Computed values

At the r2SCAN+rVV10 level, SrNi4Bi12 (Im-3) shows a reflectivity (450 nm) of 60 %, a reflectivity (550 nm) of 61 %, a reflectivity (633 nm) of 64 % and a reflectivity (650 nm) of 64 %. According to r2SCAN+rVV10, Ag2TeSe (Cm) has a reflectivity (450 nm) of 34 %, a reflectivity (550 nm) of 31 %, a reflectivity (633 nm) of 30 % and a reflectivity (650 nm) of 30 %. According to r²SCAN, the Y-Cu-Zn compound Y₃Cu₈Zn (R3m) has a reflectivity (450 nm) of 49 %, a reflectivity (550 nm) of 55 %, a reflectivity (633 nm) of 56 % and a reflectivity (650 nm) of 57 %. At the r²SCAN level, Ti3InC2 (P63/mmc) shows a reflectivity (450 nm) of 52 %, a reflectivity (550 nm) of 47 %, a reflectivity (633 nm) of 51 % and a reflectivity (650 nm) of 50 %.